CaLaAsTe (space group No. 160) | r2SCAN meta-GGA | hole effective mass (harmonic mean over directions) 0.579 mₑ
BaSrBiBr (space group No. 166) | r2SCAN meta-GGA (remark: doubtful) | hole effective mass (harmonic mean over directions) 3.033 mₑ
Ba2ZnS3 (space group Pnma) | optB88-vdW | hole effective mass (harmonic mean over directions) 0.684 mₑ
Ge<sub>2</sub>F<sub>2</sub>IBr (space group No. 9) | r2SCAN+rVV10 (remark: doubtful) | hole effective mass (harmonic mean over directions) 1.411 mₑ
BaCu<sub>2</sub>HfSe<sub>4</sub> (space group No. 23) | BLYP | hole effective mass (harmonic mean over directions) 0.600 mₑ
ordered Ga<sub>0.5</sub>Al<sub>0.5</sub>S (space group No. 187) | r2SCAN+D3(BJ) | hole effective mass (harmonic mean over directions) 0.575 mₑ | Hill-averaged shear modulus G<sub>H</sub> 22.63 GPa | polycrystalline Young's modulus (Hill) 55.98 GPa | C<sub>11</sub> 121.9 GPa | C<sub>12</sub> 35.18 GPa
Zn2CdTe3 (space group Cmc21) | DFT-LDA | hole effective mass (harmonic mean over directions) 0.204 mₑ
C<sub>28</sub>H<sub>26</sub>Pb<sub>2</sub> (space group No. 2) | PBEsol+D3(BJ) (remark: doubtful) | hole effective mass (harmonic mean over directions) 4.335 mₑ
BaLaCuS2Te (space group Cmcm) | DFT (PBEsol) | hole effective mass (harmonic mean over directions) 0.511 mₑ
HgZn<sub>2</sub>Te<sub>3</sub> (space group No. 44) | DFT-LDA | hole effective mass (harmonic mean over directions) 0.116 mₑ | Hill-averaged shear modulus G<sub>H</sub> 21.81 GPa | polycrystalline Young's modulus (Hill) 57.42 GPa | Poisson's ratio (Hill) 0.316 | longitudinal wave velocity of the polycrystalline aggregate 3.469 km s⁻¹
Y4Te3Se4 (space group C2/m) | r2SCAN+D3(BJ)-ATM (remark: doubtful) | hole effective mass (harmonic mean over directions) 0.611 mₑ
Bi<sub>2</sub>STeBr<sub>2</sub> (space group No. 156) | rVV10 | hole effective mass (harmonic mean over directions) 1.118 mₑ | Hill-averaged shear modulus G<sub>H</sub> 12.33 GPa | polycrystalline Young's modulus (Hill) 31.87 GPa | C<sub>11</sub> 52.09 GPa | C<sub>12</sub> 21.83 GPa